r²SCAN predicts that Ti₂FeRu₄RhB₂ (space group P2/m) has a unit cell volume of 247.6 Å³ and a number of formula units Z of 2.
GFN1-xTB (tight binding) predicts that InAl2Ga2PAs4 (space group Cm) has a cell volume V of 461.0 Å³ and a number of formula units Z of 2.
HSE06 predicts that manganese antimonate (MnSb₂O₆) (space group P-31m) has a unit cell volume of 109.9 Å³ and a number of atoms in the cell of 9.
PET-MAD-S 1.6 (machine-learned potential) predicts that ZrNb₂C₂ (space group Immm) has a unit cell volume (10 atoms) of 140.9 Å³.
PBE predicts that MgGa3 (space group I4/mmm) has a conventional cell volume of 150.7 Å³, a number of atoms in the cell of 8 and a volume per atom of 18.84 Å³.
LAK predicts that Sc₃As₂S (space group P-3m1) has a cell volume (Z = 1) of 121.5 Å³.
r²SCAN gives Fe₃GaO₆ (space group Pna2₁) a unit-cell volume of 420.0 Å³ and a number of formula units Z of 4.
PET-OMat-S (machine-learned potential) gives MnIr₄CuCd₂ (space group P4/mmm) a unit cell volume (8 atoms) of 122.6 Å³.
PBEsol predicts that CoCu₂Ti₄ (space group R-3m) has a unit cell volume (hexagonal axes) of 302.5 Å³ and a number of formula units Z of 3.
PBEsol predicts that TaNb₃Ni₄Si₄ (space group Pm) has a volume of the unit cell of 158.5 Å³ and a number of formula units Z of 1.
LDA predicts that AlB₃N₂P₂ (space group P-6m2) has a conventional cell volume of 102.1 Å³ and a number of atoms in the cell of 8.
SG4 predicts that TiNiIn (space group P-62m) has a unit cell volume of 140.0 Å³ and a number of atoms in the cell of 9.
r²SCAN predicts that KLaSiSe4 (space group P21) has a unit cell volume (Z = 2) of 416.6 Å³.
r²SCAN gives WMnMoAl (space group F-43m) a cell volume (16 atoms) of 238.7 Å³.
r²SCAN predicts that rock-salt zinc oxide (space group Fm-3m) has a cell volume of 77.72 Å³ and a number of atoms in the cell of 8.
r²SCAN gives Sr₃La₄O₉ (space group R3) a unit cell volume (hexagonal axes, Z = 3) of 895.6 Å³.